Na6ZnGe2 (C2/m) by r²SCAN -> nearest neighbours (Zn–Ge) 2.38 Å, nearest neighbours (Na–Ge) 2.98 Å, nearest neighbours (Na–Zn) 3.02 Å
Ag₂AlCu (P4mm) by r²SCAN -> nearest neighbours (Cu–Al) 2.50 Å, nearest neighbours (Ag–Cu) 2.70 Å, nearest neighbours (Ag–Al) 2.75 Å
CuLa₂O₆Pd (R-3) by r²SCAN -> nearest neighbours (Cu–O) 2.00 Å, nearest neighbours (Pd–O) 2.02 Å, nearest neighbours (La–O) 2.40 Å
Ca5Si2N6 (C2/c) by r²SCAN -> nearest neighbours (Si–N) 1.71 Å, nearest neighbours (Ca–N) 2.31 Å
CaBi2O4 (C2/c) by r²SCAN -> nearest neighbours (Bi–O) 2.04 Å, nearest neighbours (Ca–O) 2.30 Å
Y2MoO6 (I41/acd) by r²SCAN -> nearest neighbours (Mo–O) 1.79 Å, nearest neighbours (Y–O) 2.22 Å
CrPtRuW (Pmmm) by r²SCAN -> nearest neighbours (Cr–Pt) 2.68 Å, nearest neighbours (W–Ru) 2.68 Å
Al₆MnRu₅ (Immm) by r²SCAN -> nearest neighbours (Ru–Al) 2.51 Å, nearest neighbours (Mn–Al) 2.68 Å
Ba₂MnO₆Pu (Fm-3m) by r²SCAN+U -> nearest neighbours (Mn–O) 1.94 Å, nearest neighbours (Pu–O) 2.20 Å, nearest neighbours (Ba–O) 2.93 Å
As₃Y₅ (P6₃/mcm) by r²SCAN -> nearest neighbours (Y–As) 2.88 Å
MoSi (Cmcm) by r²SCAN -> nearest neighbours (Mo–Si) 2.45 Å
CaCl₆NpRb (P-31c) by r²SCAN+rVV10 -> nearest neighbours (Ca–Cl) 2.73 Å, nearest neighbours (Np–Cl) 2.75 Å, nearest neighbours (Rb–Cl) 3.25 Å
InSc₂Zn₅ (Cmcm) by r²SCAN -> nearest neighbours (Zn–Zn) 2.46 Å, nearest neighbours (Zn–In) 2.57 Å, nearest neighbours (Sc–Zn) 2.89 Å
B₂Mn₄Zr (Cmmm) by r²SCAN -> nearest neighbours (B–B) 1.79 Å, nearest neighbours (Mn–B) 2.23 Å, nearest neighbours (Zr–B) 2.64 Å
CeNaS₃Tl (P2₁/m) by r²SCAN+rVV10 -> nearest neighbours (Ce–S) 2.63 Å, nearest neighbours (Na–S) 2.86 Å, nearest neighbours (Tl–S) 2.99 Å
C7H7IO (Pca21) by r²SCAN+rVV10 -> nearest neighbours (C–H) 1.08 Å, nearest neighbours (C–O) 1.36 Å, nearest neighbours (C–C) 1.39 Å, nearest neighbours (C–I) 2.10 Å
Sb₂Se₆SmTl₃ (C2/m) by r²SCAN+rVV10 -> nearest neighbours (Sb–Se) 2.87 Å, nearest neighbours (Sm–Se) 2.91 Å, nearest neighbours (Tl–Se) 3.25 Å
NaNp₂S₆Tl₃ (C2/m) by r²SCAN+rVV10 -> nearest neighbours (Np–S) 2.54 Å, nearest neighbours (Na–S) 2.86 Å, nearest neighbours (Tl–S) 3.15 Å
As₄Cd₃Rb₂Si (Cm) by r²SCAN+rVV10 -> nearest neighbours (Si–As) 2.39 Å, nearest neighbours (Cd–As) 2.57 Å, nearest neighbours (Rb–As) 3.34 Å
As₂LiNbO₇ (P1) by r²SCAN -> nearest neighbours (As–O) 1.67 Å, nearest neighbours (Nb–O) 1.73 Å, nearest neighbours (Li–O) 1.89 Å
C₁₄H₁₁ClN₂OS (P-1) by r²SCAN+rVV10 -> nearest neighbours (H–N) 1.02 Å, nearest neighbours (C–H) 1.08 Å, nearest neighbours (C–O) 1.23 Å, nearest neighbours (C–N) 1.33 Å, nearest neighbours (C–C) 1.38 Å, nearest neighbours (C–S) 1.68 Å
BaCeMnN4 (P21/m) by r²SCAN -> nearest neighbours (Mn–N) 1.68 Å, nearest neighbours (Ce–N) 2.38 Å, nearest neighbours (Ba–N) 2.84 Å
InO₆Ra₂Ru (Fm-3m) by r²SCAN -> nearest neighbours (Ru–O) 1.98 Å, nearest neighbours (In–O) 2.18 Å, nearest neighbours (Ra–O) 2.94 Å
AmFr₂I₆Li (Fm-3m) by r²SCAN+rVV10 -> nearest neighbours (Li–I) 2.94 Å, nearest neighbours (Am–I) 3.06 Å, nearest neighbours (Fr–I) 4.24 Å
BiEuRb (P4/nmm) by r²SCAN+rVV10 -> nearest neighbours (Eu–Bi) 3.32 Å, nearest neighbours (Rb–Bi) 3.71 Å
inverse perovskite NSbSr₃ by r²SCAN+rVV10 -> nearest neighbours (Sr–N) 2.58 Å, nearest neighbours (Sr–Sb) 3.65 Å
Ta2Co12P7 (P-6) by r²SCAN -> nearest neighbours (Co–P) 2.12 Å, nearest neighbours (Ta–P) 2.71 Å
AlMnNiPd (F-43m) by r²SCAN -> nearest neighbours (Mn–Pd) 2.59 Å, nearest neighbours (Ni–Al) 2.59 Å
Co₂Cr₃Mn₃O₁₆ (Cm) by r²SCAN+U -> nearest neighbours (Cr–O) 1.80 Å, nearest neighbours (Co–O) 1.84 Å, nearest neighbours (Mn–O) 1.88 Å
ScZrAg (Cmcm) by r²SCAN -> nearest neighbours (Sc–Ag) 2.96 Å, nearest neighbours (Zr–Ag) 3.05 Å
Au₇CaIn₂Si₂ (C2/m) by r²SCAN -> nearest neighbours (Au–Si) 2.38 Å, nearest neighbours (Au–In) 2.66 Å, nearest neighbours (Ca–Au) 3.24 Å
K5PaTe5 (C2/m) by r²SCAN+rVV10 -> nearest neighbours (Pa–Te) 2.97 Å, nearest neighbours (K–Te) 3.31 Å